Calculated properties

We ran TM on NbZrTi$_2$O$_8$ (No. 89) (remark: doubtful: the gap is so narrow that the bands may be crossed or inverted) and found that its computed bandgap energy is 0.1 eV.

We ran HSE on Rb3Np2O5F2 (I4/mmm) and found that its computed bandgap energy is 2.6 eV.

We ran r²SCAN on Y$_3$Cu$_4$Si$_2$ (No. 189) and found that its computed bandgap energy is 0.0 eV.

When SnGe$_2$O$_6$ (No. 15) is calculated with HSE, the computed bandgap energy is 4.2 eV.

We ran HSE on Ca2ScInO (P4/mmm) and found that its computed bandgap energy is 0.0 eV.

We ran r²SCAN+rVV10 on BaYMnTe4 (P21/m) and found that its computed bandgap energy is 0.5 eV.

When YPd$_5$Al$_7$ (No. 44) is calculated with r²SCAN, the computed bandgap energy is 0.0 eV.

We ran HSE on La2YAlO6 (I4/m) (on the lattice of La2ScAlO6) and found that its computed bandgap energy is 4.8 eV.

We ran HSE on Cs$_2$LaPaS$_4$ (No. 10) and found that its computed bandgap energy is 0.0 eV.

We ran HSE on CuScTiS4 (Imma) and found that its computed bandgap energy is 0.3 eV.

We ran HSEsol on Rh$_4$PtAl$_5$ (No. 123) and found that its computed bandgap energy is 0.0 eV.

When CdPd3O4 (Pm-3n) is calculated with HSE, the computed bandgap energy is 0.4 eV.

When YSe$_3$ (No. 63) is calculated with r²SCAN+rVV10, the computed bandgap energy is 0.0 eV.

We ran HSE on Ga2V4O9 (C2/c) and found that its computed bandgap energy is 2.4 eV.

When ZnBeO2 (I-42d) is calculated with HSE, the computed bandgap energy is 4.6 eV.

When CdIn$_2$SiAs$_4$ (No. 121) is calculated with r²SCAN+rVV10, the computed bandgap energy is 0.7 eV.